{"compound": "AgHgBeInTe4", "space_group": "I-4", "method": "r2SCAN, harmonic, at constant volume", "harmonic heat capacity CV at 298 K (r2SCAN) [J/(mol K)]": 189.6}
{"compound": "Sn5In6Ca", "space_group": "Immm, No. 71", "method": "r²SCAN", "E_above_hull [meV atom⁻¹]": 109, "cohesive energy (E_coh) [eV per atom]": 2.77, "DOS(EF) [per eV per atom]": 0.46, "bare Sommerfeld coefficient [mJ/(mol K²)]": 13.1, "D_calc [g/cm3]": 6.82, "heat of formation with spin-orbit effects included [eV per atom]": -0.039}
{"compound": "Ti4GeC3", "space_group": "P6_3/mmc, No. 194", "method": "r²SCAN", "phonon entropy at 50 K [J/(mol K)]": 4.8, "phonon entropy at 100 K [J/(mol K)]": 24.8, "phonon entropy at 200 K [J/(mol K)]": 80.0, "phonon entropy at 298 K [J/(mol K)]": 131.2, "phonon entropy at 600 K [J/(mol K)]": 248.8, "phonon entropy at 1000 K [J/(mol K)]": 344.8}
{"compound": "Ho3Tl5", "space_group": "Cmcm", "method": "r²SCAN", "remark": "4f levels left out", "E_above_hull [meV atom⁻¹]": 0.0, "DOS(EF) [per eV per atom]": 0.48, "bare Sommerfeld coefficient [mJ/(mol K²)]": 9.04, "D_calc [g/cm3]": 12.05, "heat of formation with spin-orbit effects included [eV per atom]": -0.428}
{"compound": "Co2UGe2", "space_group": "C2/m, No. 12", "method": "r²SCAN", "E_above_hull [meV atom⁻¹]": 64, "cohesive energy (E_coh) [eV per atom]": 4.88, "DOS(EF) [per eV per atom]": 0.71, "bare Sommerfeld coefficient [mJ/(mol K²)]": 8.40, "D_calc [g/cm3]": 10.6, "heat of formation with spin-orbit effects included [eV per atom]": -0.352, "experiment": "Co2UGe2 (HT modification, P4/nmm): Sommerfeld coefficient 62 mJ/(mol K²)"}
{"compound": "Ag3Pd2Sr2", "space_group": "C2/m, No. 12", "method": "r²SCAN", "E_above_hull [meV atom⁻¹]": 60, "cohesive energy (E_coh) [eV per atom]": 3.27, "DOS(EF) [per eV per atom]": 0.35, "bare Sommerfeld coefficient [mJ/(mol K²)]": 5.81, "D_calc [g/cm3]": 7.46}
{"compound": "YIr2GaB", "space_group": "Cmcm", "method": "r²SCAN", "E_above_hull [meV atom⁻¹]": 61, "cohesive energy (E_coh) [eV per atom]": 6.26, "DOS(EF) [per eV per atom]": 0.39, "bare Sommerfeld coefficient [mJ/(mol K²)]": 4.55, "D_calc [g/cm3]": 11.29, "heat of formation with spin-orbit effects included [eV per atom]": -0.771}
{"compound": "GaTiPt2", "space_group": "Pmmn, No. 59", "method": "r²SCAN", "E_above_hull [meV atom⁻¹]": 0.0, "cohesive energy (E_coh) [eV per atom]": 5.62, "DOS(EF) [per eV per atom]": 0.61, "bare Sommerfeld coefficient [mJ/(mol K²)]": 5.76, "D_calc [g/cm3]": 14.04, "heat of formation with spin-orbit effects included [eV per atom]": -0.877}
{"compound": "CoRhCaP2", "space_group": "I-4m2, No. 119", "system": "at 8 GPa", "method": "PBEsol+DMFT", "electronic specific-heat coefficient γ [mJ/(mol K²)]": 9.450}
{"compound": "BiAc2HO", "space_group": "I-4m2, No. 119", "method": "r²SCAN", "E_above_hull [meV atom⁻¹]": 1, "cohesive energy (E_coh) [eV per atom]": 4.84, "DOS(EF) [per eV per atom]": 0.03, "bare Sommerfeld coefficient [mJ/(mol K²)]": 0.40, "D_calc [g/cm3]": 9.25, "heat of formation with spin-orbit effects included [eV per atom]": -1.926}
{"compound": "NdCuCoP2", "space_group": "I-4m2", "method": "PBEsol+DMFT", "electronic specific-heat coefficient γ [mJ/(mol K²)]": 5.355}
{"compound": "AgPd4Ba2Ge3", "space_group": "P-4m2, No. 115", "method": "r²SCAN", "E_above_hull [meV atom⁻¹]": 63, "cohesive energy (E_coh) [eV per atom]": 4.10, "DOS(EF) [per eV per atom]": 0.50, "bare Sommerfeld coefficient [mJ/(mol K²)]": 11.7, "D_calc [g/cm3]": 7.96}
{"compound": "IrWVTi", "space_group": "F-43m, No. 216", "method": "r²SCAN", "E_above_hull [meV atom⁻¹]": 86, "cohesive energy (E_coh) [eV per atom]": 6.59, "DOS(EF) [per eV per atom]": 0.21, "bare Sommerfeld coefficient [mJ/(mol K²)]": 2.00, "D_calc [g/cm3]": 13.59, "heat of formation with spin-orbit effects included [eV per atom]": -0.474}
{"compound": "amorphous Sn0.67Zn0.33O1.67", "method": "r2SCAN+rVV10", "remark": "a learned potential made the glass", "vibrational entropy at 300 K [k_B per atom]": 2.49, "zero-point vibrational energy [meV atom⁻¹]": 65.8}
{"compound": "amorphous Ga24Sb9Se67", "method": "r2SCAN+rVV10", "remark": "a learned potential made the glass", "vibrational entropy at 300 K [k_B per atom]": 4.88, "zero-point vibrational energy [meV atom⁻¹]": 26.3}
{"compound": "ZnPt3La2Si4", "space_group": "P-4m2, No. 115", "method": "r²SCAN", "E_above_hull [meV atom⁻¹]": 0.0, "cohesive energy (E_coh) [eV per atom]": 5.58, "DOS(EF) [per eV per atom]": 0.34, "bare Sommerfeld coefficient [mJ/(mol K²)]": 8.0, "D_calc [g/cm3]": 9.44, "heat of formation with spin-orbit effects included [eV per atom]": -1.066}